{"formula": "NbW₂MoB₄", "sg": "Amm2", "xc": "r2SCAN", "DOS at the Fermi level [per eV per atom]": 0.34}
{"formula": "ScGa6Al", "sg": "P4/mmm", "xc": "r2SCAN", "DOS at the Fermi level [per eV per atom]": 0.38}
{"formula": "Sc₅Al₂As", "sg": "I4/mcm", "xc": "r2SCAN", "DOS at the Fermi level [per eV per atom]": 0.61}
{"formula": "Li₅Pd₆Sn", "sg": "Cmmm", "xc": "r2SCAN", "DOS at the Fermi level [per eV per atom]": 0.22}
{"formula": "Lu₅Mg₂₄", "sg": "I4̄3m", "xc": "r2SCAN", "DOS at the Fermi level [per eV per atom]": 0.59}
{"formula": "HfNb2B6", "sg": "P6/mmm", "xc": "r2SCAN", "DOS at the Fermi level [per eV per atom]": 0.25}
{"formula": "CrRu₂Ir₅", "sg": "Fmm2", "xc": "r2SCAN", "DOS at the Fermi level [per eV per atom]": 0.94}
{"formula": "Pb2PtPuO6", "sg": "C2/m", "xc": "r2SCAN+U", "DOS at the Fermi level [per eV per atom]": 0.11}
{"formula": "LaZr₅", "sg": "P6̄m2", "xc": "r2SCAN", "DOS at the Fermi level [per eV per atom]": 0.93}
{"formula": "Sr₂Ca₃Si₇", "sg": "P6̄2m", "xc": "r2SCAN", "DOS at the Fermi level [per eV per atom]": 0.24}
{"formula": "TlSrFe2Cl8", "sg": "C2/m", "xc": "r2SCAN+U+rVV10", "DOS at the Fermi level [per eV per atom]": 0.70}
{"formula": "LaY₂Rh", "sg": "Cmcm", "xc": "r2SCAN", "DOS at the Fermi level [per eV per atom]": 1.14}
{"formula": "Ca₂Ir₇Al₁₂", "sg": "P6̄", "xc": "r2SCAN", "DOS at the Fermi level [per eV per atom]": 0.33}
{"formula": "Ca₈Au₂Bi", "sg": "C2/m", "xc": "r2SCAN", "DOS at the Fermi level [per eV per atom]": 0.54}
{"formula": "Bi₆GaO₁₂", "sg": "R3̄", "xc": "r2SCAN", "DOS at the Fermi level [per eV per atom]": 0.56}
{"formula": "Cu2At3", "sg": "Imm2", "xc": "r2SCAN+rVV10", "DOS at the Fermi level [per eV per atom]": 0.73}
{"formula": "Na₂In₃Ge", "sg": "Cm", "xc": "r2SCAN", "DOS at the Fermi level [per eV per atom]": 0.26}
{"formula": "LaMgBi3", "sg": "Pbcm", "xc": "r2SCAN+rVV10", "DOS at the Fermi level [per eV per atom]": 0.46}
{"formula": "W₃Ru₃Ir₂", "sg": "Pmmm", "xc": "r2SCAN", "DOS at the Fermi level [per eV per atom]": 0.64}
{"formula": "LuCd2", "sg": "P6/mmm", "xc": "r2SCAN", "DOS at the Fermi level [per eV per atom]": 0.57}
{"formula": "La₂NiPdP₂", "sg": "P6̄m2", "xc": "r2SCAN", "DOS at the Fermi level [per eV per atom]": 0.27}
{"formula": "MgIn₁₁", "sg": "P4/mmm", "xc": "r2SCAN", "DOS at the Fermi level [per eV per atom]": 0.41}
{"formula": "B2 CaCd", "sg": "Pm-3m", "xc": "r2SCAN", "DOS at the Fermi level [per eV per atom]": 0.59}
{"formula": "YCu₃Au₂", "sg": "P6/mmm", "xc": "r2SCAN", "DOS at the Fermi level [per eV per atom]": 0.39}
{"formula": "LaMn₃Ge₂", "sg": "P6₃/mmc", "xc": "r2SCAN", "DOS at the Fermi level [per eV per atom]": 0.63}
{"formula": "Ta₆Mo₅Zn", "sg": "Immm", "xc": "r2SCAN", "DOS at the Fermi level [per eV per atom]": 0.63}
{"formula": "Sc₈Fe₂Ga", "sg": "C2/m", "xc": "r2SCAN", "DOS at the Fermi level [per eV per atom]": 0.57}
{"formula": "NiIr₂", "sg": "Cmcm", "xc": "r2SCAN", "DOS at the Fermi level [per eV per atom]": 1.14}
{"formula": "MgPdPt₄As", "sg": "P4/mmm", "xc": "r2SCAN", "DOS at the Fermi level [per eV per atom]": 0.31}
{"formula": "RbCoPu₂S₄", "sg": "Cmcm", "xc": "r2SCAN", "DOS at the Fermi level [per eV per atom]": 0.26}
{"formula": "Zr₂MnZn", "sg": "P4/mmm", "xc": "r2SCAN", "DOS at the Fermi level [per eV per atom]": 0.92}
{"formula": "MnSn₂ (manganese distannide)", "sg": "Fddd", "xc": "r2SCAN", "DOS at the Fermi level [per eV per atom]": 0.47}